{"formula": "MnVAsO6", "sg": "#163", "xc": "r²SCAN+U", "mean spins with what they induce (Mn) [μB]": 5}
{"formula": "Au17InAl18S36", "sg": "#38", "xc": "B3LYP", "computed band gap with spin-orbit coupling [eV]": 1.66}
{"formula": "InSc3O6", "sg": "#8", "case": "lattice parameters set to InGa3O6 values", "xc": "DFT-r2SCAN", "remark": "doubtful", "electron effective mass [m_e]": 1.55}
{"formula": "Sr2RhO4", "sg": "I41/acd", "xc": "DFT-r2SCAN", "mean Bader basin volume (Sr) [Å³]": 16.3, "mean Bader basin volume (Rh) [Å³]": 10.5, "mean Bader basin volume (O) [Å³]": 13.2}